Simulation summary

| Formula | Symmetry | Functional | Mean Bader basin volume (Ti) [Å³] | Mean Bader basin volume (Pd) [Å³] | Mean Bader basin volume (Hg) [Å³] |
|---|---|---|---|---|---|
| HgPd6Ti | #123 | r2SCAN | 9.4 | 16.1 | 17.6 |